InSiS3 (P-31m) / r2SCAN+rVV10 / theoretical smallest direct band-gap energy E_g,dir 2.38 eV
Zn6Te5O (Pm) / r²SCAN / calculated density 5.702 g/cm³ / nearest-neighbor distance averaged over all atoms 2.412 Å / length of lattice vector a 7.178 Å / lattice constant b 4.195 Å / lattice constant c 10.39 Å / conventional-cell β 103.2 deg
CuAg5Au2 (Pbam) / r²SCAN / L* (CIELAB colour) 92 / color coordinate a* 1 / CIELAB yellow-blue coordinate b* 20 / CIELAB chroma C* 20
Heusler Ru2NbGa / r²SCAN / imaginary part of the interband dielectric function at 3 eV 49 / imaginary part of the interband dielectric function at 5 eV 15